Calculated properties

* Hf6AlSn [P4/mmm, #123]: r²SCAN calculated band gap with spin-orbit coupling 0.00 eV
* BiTa7V7TcO40 [Cm, #8]: r²SCANh density 4.70 g/cm³, energy above competing phases 36 meV/atom
* CaCu3Ti4O12 (calcium copper titanium oxide) [Im-3, #204]: r²SCAN elastic constant (C11) 421 GPa, elastic constant (C12) 132 GPa, elastic constant (C44) 110 GPa
* Fe4Pt5 [I4/mmm, #139]: r²SCAN volume 14.2 Å³ per atom
* Bi4GeTe7 [P-3m1, #164]: HSE calculated band gap 0.95 eV; vs experimental value: band gap = 0.21 eV (electrical resistivity)
* MnFe3Ni4 [P2/m, #10], neutral Fe vacancy defect (VFe) (next to 3 Fe, 1 Mn and 8 Ni), 32-atom supercell, referenced to the pure elements: BEEF-vdW (remark: doubtful: it includes the strain energy of another functional's geometry) formation energy 1.42 eV
* Ta2MoPd [P4/mmm, #123]: r²SCAN lattice constant a 3.251 Å, lattice constant c 6.276 Å, density 14.12 g/cm³, mean distance to the nearest neighbour 2.764 Å, shortest distance between two atoms 2.745 Å
* AgGaTe2 (silver gallium ditelluride) [P-4m2, #115]: optB86b-vdW shear modulus (Hill average) 14.12 GPa, Young's modulus (Hill average) 38.37 GPa, elastic constant C11 64.75 GPa, elastic constant C12 29.28 GPa, elastic constant C13 39.46 GPa, elastic constant C33 61.15 GPa
* CsRbTeF6 [P3, #143], (0001) biaxial strain, ε = -0.5%: LDA energy relative to the unstrained cell 0.042 meV/atom, mean in-plane stress, positive in tension -0.105 GPa
* WO3 (tungstic oxide) [P21/c, #14], positive charge carriers (holes): HSE06+SOC Seebeck coefficient at 300 K (doping 1e+18 per cm³) 717 μV/K, Seebeck coefficient at 300 K (doping 1e+19 per cm³) 519 μV/K, Seebeck coefficient at 300 K (doping 1e+20 per cm³) 322 μV/K, Seebeck coefficient at 300 K (doping 1e+21 per cm³) 134 μV/K
* Sr2PtIn6 [P-3m1], (10-10) surface, 5.7 Å film: HSE calculated band gap 0.00 eV
* NaPu5Cl12 [C2/m]: r²SCAN+rVV10 mean Bader charge (Na) 0.90 e, mean Bader charge (Pu) 1.70 e, mean Bader charge (Cl) -0.78 e
* Y8AsP4S3 [R-3m]: r²SCAN elastic constant (C11) 172 GPa, elastic constant (C12) 44.4 GPa, elastic constant (C13) 58.8 GPa, elastic constant (C33) 154 GPa, elastic constant (C44) 77.5 GPa, elastic constant (C14) -20.6 GPa
* ZnTiF6 (zinc fluorotitanate) [R-3, #148], F vacancy defect (VF): DD-RSH-CAM transition level above valence band (+1/0) 7.52 eV, transition level below conduction band (+1/0) 3.23 eV, transition level above valence band (0/-1) 10.56 eV, transition level below conduction band (0/-1) 0.19 eV
* Ta3NbS6 [P6322, #182]: r²SCAN shear modulus 77.0 GPa, Young's modulus 187 GPa, Poisson ratio 0.21, density 7.47 g/cm³, hydrostatic bulk modulus 109 GPa, universal anisotropy index 0.03
* Cd4SeS3 [Pmn21, #31], substitutional F impurity at the Se site (FSe): HSE transition level above valence band (+1/0) 2.02 eV, transition level below conduction band (+1/0) 0.03 eV